{"compound": "triclinic Li3AlMo2O6(AsO4)2", "space_group": "P-1", "method": "r²SCAN", "rms displacement u_rms of Mo along [100] at T = 298 K [Å]": 0.069, "root-mean-square displacement of molybdenum atoms along b at 298 K [Å]": 0.067, "rms vibrational amplitude of molybdenum in the c direction at 298 K [Å]": 0.066, "rms displacement u_rms of As along [100] at T = 298 K [Å]": 0.062, "root-mean-square displacement of arsenic atoms along b at 298 K [Å]": 0.062, "rms vibrational amplitude of arsenic in the c direction at 298 K [Å]": 0.070}
{"compound": "Ca3BCNCl2", "space_group": "Pnma", "method": "r²SCAN", "rms displacement u_rms of C along [100] at T = 298 K [Å]": 0.098, "root-mean-square displacement of carbon atoms along b at 298 K [Å]": 0.095, "rms vibrational amplitude of carbon in the c direction at 298 K [Å]": 0.088, "rms displacement u_rms of N along [100] at T = 298 K [Å]": 0.117, "root-mean-square displacement of nitrogen atoms along b at 298 K [Å]": 0.106, "rms vibrational amplitude of nitrogen in the c direction at 298 K [Å]": 0.089}